First-principles data

Calculations on C25H30Cl2FeN6O8 (P1) with r²SCAN+rVV10 yield an electrons per atom (filled shells, C 2p) of 2.7, a band centre from the valence band top (filled shells, C 2p) of -5.79 eV, an electrons per atom (filled shells, O 2p) of 4.7, a band centre from the valence band top (filled shells, O 2p) of -4.27 eV, an electrons per atom (filled shells, Cl 3p) of 1.4 and a band centre from the valence band top (filled shells, Cl 3p) of -8.83 eV.
Calculations on zinc-blende Si₀.₅Ge₀.₅ (+2% uniaxial strain along [001], other dimensions held) with r²SCAN yield a mean electron mass of 0.27 m_e.
With r²SCAN, we obtain for Sc2MgTi (P4/mmm) an elastic constant (C11) of 118 GPa, an elastic constant (C12) of 6.6 GPa, an elastic constant (C13) of 48.9 GPa, an elastic constant (C33) of 77.1 GPa, an elastic constant (C44) of 64.8 GPa and an elastic constant (C66) of 22.6 GPa.
With r²SCAN, we obtain for Sr₂Pt₇GaP₃ (I-4m2, No. 119) an elastic constant (C11) of 210 GPa, an elastic constant (C12) of 120 GPa, an elastic constant (C13) of 129 GPa, an elastic constant (C33) of 227 GPa, an elastic constant (C44) of 70.1 GPa and an elastic constant (C66) of 18.4 GPa.
With r²SCAN and r²SCAN+rVV10, we obtain for BiS₂ (P2₁, No. 4) (remark: signs depend on the cell's orientation) an ions' part of the Pockels coefficient (r22) of -1.62 pm/V, an ions' part of the Pockels coefficient (r61) of -3.85 pm/V, an ions' part of the Pockels coefficient (r43) of -0.94 pm/V, an ions' part of the Pockels coefficient (r12) of -1.43 pm/V, an ions' part of the Pockels coefficient (r32) of -0.52 pm/V and an ions' part of the Pockels coefficient (r52) of -0.01 pm/V.
With r²SCAN, we obtain for AgB₃O₅ (Pna2₁, No. 33) an elastic constant (C11) of 169 GPa, an elastic constant (C12) of 113 GPa, an elastic constant (C13) of 96.8 GPa, an elastic constant (C22) of 287 GPa, an elastic constant (C23) of 86.8 GPa and an elastic constant (C33) of 165 GPa.
Calculations on Ni₂RhCu (Cm, No. 8) with r²SCAN yield a mean Bader basin volume (Ni) of 10.8 Å³, a mean Bader basin volume (Rh) of 14.5 Å³ and a mean Bader basin volume (Cu) of 10.8 Å³.
With r²SCAN, we obtain for Li4SeO5 (C2/c) (at 600 K) a frequency below which heat is carried in 100 nm grains (50%) of 87 cm-1 and a frequency below which heat is carried in 100 nm grains (90%) of 216 cm-1.
Calculations on MnHfO₄ (P2/c, No. 13) (at 300 K) with r²SCAN+U yield a lattice thermal conductivity of 4.2 W/(m K), an isotopically pure lattice thermal conductivity of 4.2 W/(m K), a lattice thermal conductivity in 100 nm grains of 3.6 W/(m K), a lattice thermal diffusivity of 1.4 mm²/s, an isochoric heat capacity of 2.93 MJ/(m³ K) and a heat capacity weighted anharmonic linewidth percent of frequency of 2.2.
With r²SCAN, we obtain for Mg₂Ti₅C₃ (R-3m, No. 166) a wavelength (dip in reflectance) of 500 nm and a reflectance (dip in reflectance) of 37 %.
Calculations on RbC₃O₃ (C2/m, No. 12) with r²SCAN yield a distance to the next valence band of 0.11 eV.
With GGA-PBEsol, we obtain for a neutral Zr antisite on the Mo site (site 3 of 3) in Zr₂TiMo₃N₆ (P312, No. 149) (36-atom cell, from the pure elements) a defect formation energy of -0.9 eV.
With r²SCAN+rVV10 with HSE06 band edges, we obtain for R-3m CdCN2(01-12) on P63/mmc MoSe2(0001) a valence offset (film less substrate) of -0.03 eV and a conduction offset (film less substrate) of 2.17 eV.
With r²SCAN+rVV10, we obtain for Ba₂RuZnN (P4/mmm, No. 123) a permittivity at 633 nm (ε1) of -6.1 and a permittivity at 633 nm (ε2) of 12.
With r²SCAN, we obtain for FeNiPd4 (Cmmm) a shear modulus of 70.4 GPa, a Young's modulus of 187 GPa, a Poisson ratio of 0.33, a density of 10.8 g/cm³, a hydrostatic bulk modulus of 185 GPa and a universal anisotropy index of 0.82.
Calculations on Na₂CoTe₂F (P-3m1, No. 164) with r²SCAN yield a mean Bader basin volume (Na) of 9.8 Å³, a mean Bader basin volume (Co) of 11.9 Å³, a mean Bader basin volume (Te) of 34.7 Å³ and a mean Bader basin volume (F) of 20.0 Å³.
Calculations on K₅V₃F₁₄ (Cccm, No. 66) with r²SCAN+U yield an energy above hull of 0.0 meV/atom and a density of 3.03 g/cm³.
Calculations on holes in Zr2Ru3Sb2 (R3m) with r²SCAN+SOC (remark: The undoped crystal's own electrons and holes change the coefficient by 10 μV/K or more up to 10¹⁸ per cm³ at 600 K and up to 10¹⁹ at 900 K, and the second set's often at heavier doping and lower temperature too. Those values hang on the gap, and on giving electrons and holes the same relaxation time. HSE06 gives these bands a gap of 1.15 eV) yield a Seebeck coefficient at 900 K (doping 1e+18 per cm³) of 374 μV/K, a Seebeck coefficient at 900 K (doping 1e+19 per cm³) of 389 μV/K, a Seebeck coefficient at 900 K (doping 1e+20 per cm³) of 250 μV/K and a Seebeck coefficient at 900 K (doping 1e+21 per cm³) of 100 μV/K.
With r²SCAN+rVV10, we obtain for amorphous hafnium silicon yttrium lanthanum oxide (Hf₀.₅₁Si₀.₂₄Y₀.₁₉La₀.₀₆O₁.₈₇₅) (remark: a learned potential made the glass; this method failed its lab check; its conductivities tend to be low) a Allen-Feldman thermal conductivity (100 K) of 0.375 W/(m K), a Allen-Feldman thermal conductivity (150 K) of 0.510 W/(m K), a Allen-Feldman thermal conductivity (200 K) of 0.608 W/(m K), a Allen-Feldman thermal conductivity (250 K) of 0.679 W/(m K), a Allen-Feldman thermal conductivity (400 K) of 0.793 W/(m K) and a Allen-Feldman thermal conductivity (500 K) of 0.830 W/(m K).
Calculations on Ba3As2O6 (P-1) with r²SCAN shifted to the HSE06 gap yield an onset of direct absorption at 1 per μm of 4.71 eV, a calculated onset above band gap of 0.12 eV, an onset of direct absorption at 10 per μm of 5.09 eV, a direct absorption at 589 nm of 0.00 per μm and an efficiency of an ideal solar cell 0.5 μm thick by direct absorption of 0.0 %.
Calculations on GeO₂ (C2/m, No. 12) with r²SCAN yield an electron mass (along b) of 0.26 m_e, an electron mass (at 7° from [10−1]) of 0.31 m_e and an electron mass (at 24° from the normal to the ab plane) of 0.35 m_e.
Calculations on Mg₂CrTi₃S₈ (R-3m, No. 166) with r²SCAN+SOC yield an orbital moments (spins along a, Ti) of -0.013 μB.
With r²SCAN+rVV10, we obtain for ZnAl₄S₇ (Pmn2₁, No. 31) an energy above hull of 102 meV/atom, a cohesive energy of 4.32 eV/atom and a density of 2.29 g/cm³.
With GGA-PBEsol, we obtain for MoAu2 (C2/c) a lowest optical phonon at the zone centre (negative if imaginary) of -97.56 cm⁻¹.
Calculations on NbNiIrGa (I-4m2, No. 119) with r²SCAN yield a calculated band gap with spin-orbit coupling of 0.00 eV.
Calculations on Mg2Ir2Zn (P4/mbm) with r²SCAN yield a net moment of 0.1 μB/atom.
With r²SCAN+U, we obtain for RbMnPuCl₆ (P-31c, No. 163) a net moment of 0.0 μB/atom.
Calculations on Fe₃SnSi (Pmm2, No. 25) with r²SCAN yield a density of 6.56 g/cm³, an energy above competing phases of 44 meV/atom, a cohesive energy of 4.51 eV/atom and a states at Fermi level of 0.39 per eV per atom.
With r²SCAN, we obtain for ZnPdTeO6 (P-31c) (remark: without LO-TO splitting) a top optical phonon of 689 cm-1.
Calculations on MgTaNbO6 (P-31c) with r²SCAN yield an energy above hull of 99 meV/atom, a cohesive energy of 6.65 eV/atom, a density of 6.25 g/cm³ and a formation energy with spin-orbit coupling of -2.967 eV/atom.
Calculations on AgFe(SeO₄)₂ (C2/m, No. 12) (at 300 K) with r²SCAN+U yield a lattice thermal conductivity of 1.2 W/(m K), an isotopically pure lattice thermal conductivity of 1.2 W/(m K), a lattice thermal conductivity in 100 nm grains of 1.1 W/(m K) and an isochoric heat capacity of 2.26 MJ/(m³ K).
With r²SCAN+rVV10 with HSE06 band edges, we obtain for Ta₄AlC₃(0001) [P6₃/mmc] on top of ZnS(110) [F-43m] (remark: this method failed a lab check: a barrier's change between two metals on one substrate) an electron barrier of 0.486 eV and a hole barrier of 2.92 eV.